Simulation summary

compound  symmetry  theory  remark  result
Li2GeVO5  P4/nmm  r2SCAN+U  -  total magnetic moment 0.00 μB/formula unit
GaZnTi2  P4/mmm, no. 123  r²SCAN  -  total magnetic moment 0.00 μB/formula unit
Ni3CoMn  Cm, no. 8  GGA-PBEsol  another spin order may be lower  total spin moment per formula unit 6.41 μB
Mg6ScY  P4/mmm, no. 123  r²SCAN  -  magnetic moment per formula unit 0.00 μB
AlMn2B2 MAB phase  -  WC  other calculations of this phase find no net moment  magnetic moment 0.70 μB per formula unit
antiperovskite GaCo3N  -  RPBE  -  total spin moment 2.95 μB per formula unit
Sr2ZrCl8  P-1  r²SCAN  -  total spin moment 0.00 μB/formula unit
NiCr3P6O24  P1, no. 1  r2SCAN+U  -  magnetic moment 4.00 μB per formula unit
CdNa2Te2  Ibam, no. 72  r²SCAN  -  total magnetic moment per formula unit 0.00 μB
La4Si2PSe2  P-3m1, no. 164  GGA-PBEsol  -  net magnetic moment 0.00 μB/formula unit
Co2TeO3Cl2  P21/m, no. 11  HSE  other calculations of this phase find no net moment  magnetic moment 6.0 μB/formula unit
CoFe3Mn3  R3m, no. 160  optPBE-vdW  not the ground state  total spin moment 2.19 μB/formula unit
ReCrO4  C2/m, no. 12  r2SCAN+rVV10  -  magnetic moment per formula unit 0.00 μB
HgNi7  Fm-3m, no. 225  GGA-PBEsol  another spin order may be lower  magnetic moment 3.15 μB per formula unit
TiGeNbTe4  Cm, no. 8  r2SCAN+rVV10  -  magnetic moment 1.02 μB/formula unit
AlNi2Y6  Immm, no. 71  r²SCAN  -  magnetic moment 0.00 μB/formula unit
AgCeSb2  P4/nmm, no. 129  r²SCAN  other calculations of this phase find no net moment  net magnetic moment 0.73 μB per formula unit
LaNiB  Pnma  r²SCAN  -  magnetic moment 0.00 μB per formula unit
PbLi2TeO6  Pnn2, no. 34  r2SCAN+rVV10  -  total spin moment per formula unit 0.00 μB
spinel Ti2LiO4  Fd-3m, no. 227  vdW-DF-cx  -  net magnetic moment 0.00 μB per formula unit
Au2EuSrP2  P-3m1, no. 164  r²SCAN  -  magnetic moment per formula unit 7.00 μB
V3O7  P63/m, no. 176  r²SCAN  -  magnetic moment per formula unit 1.0 μB
SiClF3  R3m, no. 160  r2SCAN+rVV10  -  total spin moment 0.00 μB/formula unit
CuZnBa2P2  P-6m2, no. 187  DFT-LDA  -  magnetic moment per formula unit 0.00 μB